First-principles data

cubic In2Cu6N [Fm-3m] | PET-OMAD-S (machine-learned potential) | minimum optical phonon frequency ω_min at the Γ point (imaginary modes negative): 58.25 cm⁻¹ | αV/3 (300 K): 24.14 ×10⁻⁶ K⁻¹ | thermodynamic Grüneisen parameter γth at room temperature: 2.927 | Cp (300 K): 225.36 J/(mol K) | S(298.15 K): 345.42 J/(mol K)
tetragonal Al2CuAgSe4 [I-42m] | DFT-r2SCAN | lattice vibrational entropy at 50 K: 44.0 J/(mol K) | lattice vibrational entropy at 100 K: 109.6 J/(mol K) | lattice vibrational entropy at 200 K: 212.8 J/(mol K) | lattice vibrational entropy at 298 K: 283.2 J/(mol K) | lattice vibrational entropy at 600 K: 417.6 J/(mol K) | lattice vibrational entropy at 1000 K: 517.6 J/(mol K)
cubic Rh3U3Sb4 [I-43d] | DFT-r2SCAN | E_hull: 0.0 meV atom⁻¹ | cohesive energy: 5.02 eV/atom | DOS(EF): 1.02 per eV per atom | Sommerfeld constant without mass enhancement: 24.0 mJ/(mol K²) | density: 11.08 g/cc | SOC-corrected formation energy: -0.741 eV/atom
hexagonal Al3VHf2 [P63/mmc] | DFT-r2SCAN | E_hull: 28 meV atom⁻¹ | cohesive energy: 5.15 eV/atom | DOS(EF): 0.25 per eV per atom | Sommerfeld constant without mass enhancement: 3.54 mJ/(mol K²) | density: 7.78 g/cc | SOC-corrected formation energy: -0.459 eV/atom
tetragonal Zn3Rh4As [P4/mmm] | DFT-r2SCAN | E_hull: 33 meV atom⁻¹ | cohesive energy: 4.11 eV/atom | DOS(EF): 0.25 per eV per atom | Sommerfeld constant without mass enhancement: 4.80 mJ/(mol K²) | density: 10.56 g/cc
Zr9Mo4Co [P63/mmc] | DFT-r2SCAN | lattice vibrational entropy at 50 K: 43 J/(mol K) | lattice vibrational entropy at 100 K: 162 J/(mol K) | lattice vibrational entropy at 200 K: 358 J/(mol K) | lattice vibrational entropy at 298 K: 487 J/(mol K) | lattice vibrational entropy at 600 K: 725 J/(mol K) | lattice vibrational entropy at 1000 K: 903 J/(mol K)
trigonal AlCo8Ta3 [P3m1] | DFT-r2SCAN | E_hull: 100 meV atom⁻¹ | cohesive energy: 5.58 eV/atom | DOS(EF): 1.06 per eV per atom | Sommerfeld constant without mass enhancement: 30.0 mJ/(mol K²) | density: 11.41 g/cc | SOC-corrected formation energy: -0.138 eV/atom
tetragonal Ni9V2Si [P4/mmm] | DFT-r2SCAN | E_hull: 35 meV atom⁻¹ | cohesive energy: 4.92 eV/atom | DOS(EF): 0.82 per eV per atom | Sommerfeld constant without mass enhancement: 23.3 mJ/(mol K²) | density: 8.47 g/cc